First-principles data

| Formula | Theory | Result |
|---|---|---|
| Fm-3m Au(110) on Fd-3m MgAl2O4(110) | r2SCAN+rVV10 | shortest nearest-neighbor distance across the interface 2.21 Å; interfacial dipole 0.354 eV |
| molybdenum phosphide (0001) on a bismuth oxyselenide (112) substrate | r2SCAN+rVV10 | shortest nearest-neighbor distance across the interface 2.15 Å |
| Fm-3m TaC(100) on I4/mmm Ba2SnO4(001) | r2SCAN+rVV10 | shortest nearest-neighbor distance across the interface 1.85 Å; interfacial dipole 2.36 eV |
| I4/m Nb4N5(001) on F-43m InSb(110) | r2SCAN+rVV10 | shortest nearest-neighbor distance across the interface 2.92 Å; interfacial dipole -1.15 eV |
| strontium(101̄0) on a barium tungstate (112) substrate, lattice match 3 | r2SCAN+rVV10 | shortest nearest-neighbor distance across the interface 2.46 Å; interfacial dipole 0.239 eV |
| silica(100) [P4₁2₁2] on a gallium antimonide (110) substrate | r2SCAN+rVV10 | shortest nearest-neighbor distance across the interface 1.83 Å |
| tantalum diarsenide (201̄) on a Ba₂HfS₄(001) substrate | r2SCAN+rVV10 | shortest nearest-neighbor distance across the interface 2.92 Å; interfacial dipole 1.66 eV |
| Fm-3m LaTe(100) on F-43m ScNiSb(110) | r2SCAN+rVV10 | shortest nearest-neighbor distance across the interface 2.63 Å; interfacial dipole -1.13 eV |
| Pnma PtSi(101) on P63/mmc LaSeF(10-12), fit 2 | r2SCAN+rVV10 | shortest nearest-neighbor distance across the interface 2.39 Å; interfacial dipole 1.76 eV |
| disilicon dinitride oxide (100) on a tungsten diselenide (0001) substrate, lattice match 2 | r2SCAN+rVV10 | shortest nearest-neighbor distance across the interface 2.88 Å |
| Ti₃Se₄(101̄0) on a lead selenide (110) substrate | r2SCAN+rVV10 | shortest nearest-neighbor distance across the interface 2.49 Å |
| Pa-3 PdAs2(110) on R-3m RbLuO2(0001) | r2SCAN+rVV10 | shortest nearest-neighbor distance across the interface 3.47 Å; interfacial dipole 3.54 eV |
| osmium(0001) on an AlInAs₂(100) [zincblende (110)] substrate | r2SCAN+rVV10 | shortest nearest-neighbor distance across the interface 2.38 Å; interfacial dipole 1.20 eV |
| strontium zinc oxide (100) on a silica(110) [I4̄2d] substrate | r2SCAN+rVV10 | shortest nearest-neighbor distance across the interface 1.61 Å |
| LiZn(100) on an AlGaN₂(010) [wurtzite (10-10)] substrate | r2SCAN+rVV10 | shortest nearest-neighbor distance across the interface 1.98 Å; interfacial dipole -1.20 eV |
| lanthanum stannate (100) on an aluminum phosphide (100) substrate | r2SCAN+rVV10 | shortest nearest-neighbor distance across the interface 1.81 Å |
| ditungsten carbide (101) on a cubic hafnium oxide (111) substrate | r2SCAN+rVV10 | shortest nearest-neighbor distance across the interface 2.04 Å; interfacial dipole 0.324 eV |
| dititanium carbide (111) on a Ba₅Nb₄O₁₅(0001) substrate | r2SCAN+rVV10 | shortest nearest-neighbor distance across the interface 1.93 Å; interfacial dipole 2.41 eV |
| niobium diarsenide (101̄) on a Ca₃VN₃(010) substrate | r2SCAN+rVV10 | shortest nearest-neighbor distance across the interface 2.93 Å; interfacial dipole 2.65 eV |
| MnIr(110) on a CaCd₂Sb₂(0001) substrate | r2SCAN+rVV10 | shortest nearest-neighbor distance across the interface 2.65 Å; interfacial dipole 1.32 eV |
| Co₂MnSi(110) on a Sr₃SiO(100) substrate | r2SCAN+rVV10 | shortest nearest-neighbor distance across the interface 2.88 Å; interfacial dipole 2.52 eV |
| dicobalt silicide (001) on a ZnPtF₆(011̄2) substrate | r2SCAN+rVV10 | shortest nearest-neighbor distance across the interface 1.90 Å; interfacial dipole -2.42 eV |
| potassium triselenide (100) on a chromium disilicide (101̄0) substrate | r2SCAN+rVV10 | shortest nearest-neighbor distance across the interface 2.37 Å |
| P-6m2 WC(10-11) on P21/m In6S7(001) | r2SCAN+rVV10 | shortest nearest-neighbor distance across the interface 2.37 Å; interfacial dipole -0.761 eV |
| Ta₂GaC(0001) on a distrontium germanide (100) substrate | r2SCAN+rVV10 | shortest nearest-neighbor distance across the interface 2.63 Å; interfacial dipole 3.03 eV |
| vanadium monoboride (010) on a tetragonal barium titanate (100) substrate | r2SCAN+rVV10 | shortest nearest-neighbor distance across the interface 1.86 Å; interfacial dipole -0.466 eV |
| aluminum(111) on a trigonal germanium dioxide (101̄1) substrate | r2SCAN+rVV10 | shortest nearest-neighbor distance across the interface 1.85 Å; interfacial dipole -0.297 eV |
| molybdenum monocarbide (112̄0) on a magnesium silicon nitride (100) substrate | r2SCAN+rVV10 | shortest nearest-neighbor distance across the interface 1.90 Å; interfacial dipole 0.93 eV |
| AgScO₂(0001) on a silicon(100) substrate, lattice match 4 | r2SCAN+rVV10 | shortest nearest-neighbor distance across the interface 1.64 Å; interfacial dipole -1.55 eV |
| P-43m Cu3VS4(110) on Pm-3m LaAlO3(110) | r2SCAN+rVV10 | shortest nearest-neighbor distance across the interface 1.95 Å; interfacial dipole -0.37 eV |
| LiGa(111) on an ε-GaSe(0001) substrate | r2SCAN+rVV10 | shortest nearest-neighbor distance across the interface 2.70 Å; interfacial dipole -0.61 eV |
| P-3m1 NiTe2(0001) on P42/nmc Zn3P2(101) | r2SCAN+rVV10 | shortest nearest-neighbor distance across the interface 2.65 Å; interfacial dipole 0.12 eV |